PBEsol+DMFT gives an orthorhombic Co1 Si1 Zr1(010) slab [Pnma] (5.7 Å thick) an electronic specific heat coefficient Cel/T of 6.345 mJ/(mol K²).
Measurements on unstrained SrRuO3 (Pnma) find a Sommerfeld coefficient of 33 mJ/(mol K²). PBEsol+DMFT gives SrRuO3 [I4/mcm] (-0.5% biaxial strain in the (110) plane) an electronic specific heat coefficient Cel/T of 37.440 mJ/(mol K²).
PBEsol+DMFT gives tetragonal Cr2 Gd1 Ge2 [I4/mmm] (keeping the NpCr₂Ge₂ lattice) an electronic specific heat coefficient Cel/T of 76.45 mJ/(mol K²).
PBEsol+DMFT gives Ir5Ni [P4/mmm] (+2% biaxial strain in the (110) plane) an electronic specific heat coefficient Cel/T of 16.608 mJ/(mol K²).
PBEsol+DMFT predicts that trigonal Ni1 Rh5 [P3̄m1] has an electronic specific heat coefficient Cel/T of 27.258 mJ/(mol K²).
PBEsol+DMFT predicts that a monoclinic Ge4 Ir2 Ni1(001) slab [C2/m] (11.1 Å thick) has an electronic specific heat coefficient Cel/T of 9.751 mJ/(mol K²).
PBEsol+DMFT gives orthorhombic Co3 Cr2 Ni3 S8 [F222] an electronic specific heat coefficient Cel/T of 128.82 mJ/(mol K²).
PBEsol+DMFT predicts that cubic Al1 Co4 Ta1 [F4̄3m] has an electronic specific heat coefficient Cel/T of 24.330 mJ/(mol K²).
PBEsol+DMFT gives tetragonal Ti1 W1 [P4₂/mmc] an electronic specific heat coefficient Cel/T of 5.704 mJ/(mol K²).
PBEsol+DMFT gives tetragonal Pt2 Rh1 Ta3 [P4/mmm] an electronic specific heat coefficient Cel/T of 9.870 mJ/(mol K²).
PBEsol+DMFT gives tetragonal Al1 As1 Ni5 [P4/mmm] an electronic specific heat coefficient Cel/T of 3.290 mJ/(mol K²).
PBEsol+DMFT gives a corundum-type Ti₂O₃(112̄0) slab [R3̄c] (5.0 Å thick) an electronic specific heat coefficient Cel/T of 12.530 mJ/(mol K²).